DFT results

With r²SCAN+rVV10, we obtain for Fe₄Pt₂Pd₃ (C2/m, No. 12) a net moment per formula unit of 14.44 μB.
With r2SCAN, we obtain for NaGa₂ (Imma, No. 74) a net moment per formula unit of 0.00 μB.
With HSE06, we obtain for Mg₂₃RuMo₈O₄₈ (R3, No. 146) a net moment per formula unit of 0.00 μB.
With r2SCAN, we obtain for Cu2O(SeO3) (P21/c) a net moment per formula unit of 0.00 μB.